We ran r2SCAN on orthorhombic As2Sc3Se [Immm] and found that its net magnetic moment per formula unit is 0.00 μB.

We ran PBE on KCoMnAs2 [I-4m2] (remark: doubtful; another spin order may be lower) and found that its magnetic moment is 1.45 μB/formula unit.

We ran r²SCAN+rVV10 on monoclinic CuO4Se [P21/m] and found that its net moment is 0.00 μB/formula unit.

We ran r2SCAN on orthorhombic Al2La2Pd3 [Cmcm] and found that its net magnetic moment is 0.00 μB per formula unit.

We ran HSE06 on VTcF6 [R-3] and found that its net magnetic moment per formula unit is 0.00 μB.

We ran revPBE on tetragonal Bi2SrV [I4/mmm] (remark: another spin order may be lower) and found that its total spin moment per formula unit is 2.97 μB.

We ran r2SCAN on tetragonal AsMnV [P4/nmm] and found that its net moment per formula unit is 0.00 μB.

When orthorhombic Cd24Hg7PtTe32 [Cmm2] is calculated with r²SCAN+rVV10, the magnetic moment is 0.00 μB/formula unit.

We ran PBEsol on orthorhombic Al3Co2Mo3 [Pmm2] and found that its total spin moment per formula unit is 0.42 μB.

When orthorhombic Ag4Ca3Si3 [Immm] is calculated with r2SCAN, the magnetic moment is 0.00 μB/formula unit.

When Eu2AuAs [Fm-3m] is calculated with PBE, the magnetic moment is 13.99 μB/formula unit.

We ran r2SCAN on tetragonal BrCl5Cs2Sn [I4mm] and found that its magnetic moment per formula unit is 0.00 μB.

We ran TASK on monoclinic IrLi2Na2O4 [C2/m] and found that its magnetic moment per formula unit is 1.00 μB.

When tetragonal Ge3IrSr [I4mm] is calculated with r2SCAN, the total magnetic moment is 0.00 μB per formula unit.

We ran r²SCAN+U on Mg7RhMo16O32 [I-42m] and found that its net moment is 0.00 μB/formula unit.

When hexagonal AsLiPt [P63/mmc] is calculated with r2SCAN, the magnetic moment is 0.00 μB per formula unit.

When rocksalt SbSc is calculated with r²SCAN+rVV10, the total spin moment is 0.00 μB/formula unit.

When trigonal Ge2Sb2Se5 [P-3m1] is calculated with r²SCAN+rVV10, the total magnetic moment is 0.00 μB/formula unit.

When cubic AlCo3 [Fm-3m] is calculated with PBEsol+SOC, the total magnetic moment is 4.04 μB/formula unit.

We ran r2SCAN on SrI2-type CaCl2 and found that its magnetic moment per formula unit is 0.00 μB.

When trigonal AuCoRu [P3m1] is calculated with r2SCAN (remark: the magnetic order is undecided), the total spin moment per formula unit is 1.87 μB.

When GaCr2Te4 [Fd-3m] is calculated with r2SCAN, the net magnetic moment per formula unit is 6.68 μB.

We ran r2SCAN on Cs2NaCrF5 [P4/mmm] and found that its magnetic moment is 0.00 μB/formula unit.

When rhombohedral FeGaO6Rh2 [R3] is calculated with r²SCAN+U (remark: the magnetic order is undecided), the total spin moment is 5.0 μB/formula unit.

We ran r2SCAN on LuNiSi [P63/mmc] and found that its magnetic moment is 0.00 μB/formula unit.

When monoclinic I2Sr [C2/m] is calculated with r²SCAN+rVV10, the net magnetic moment is 0.00 μB/formula unit.

When tetragonal Ca2Co2O5 [P4/mmm] is calculated with HSE06 (remark: not the ground state; doubtful), the total spin moment is 4.00 μB per formula unit.

We ran r²SCAN+U on RbLiFe2O4 [Pna21] and found that its net magnetic moment is 0.00 μB/formula unit.

When tetragonal LiN2Pu [I41/amd] is calculated with r2SCAN, the magnetic moment is 3.0 μB per formula unit.

When tetragonal CdO5Sr4 [I4/m] is calculated with PBE0, the magnetic moment per formula unit is 0.00 μB.

We ran LDA on Mn2FeCoNi2 [P3m1] (remark: another spin order may be lower) and found that its total magnetic moment is 12.13 μB/formula unit.

When B2 AuTi [Pm-3m] is calculated with r2SCAN (remark: another spin order may be lower), the net magnetic moment is 1.25 μB per formula unit.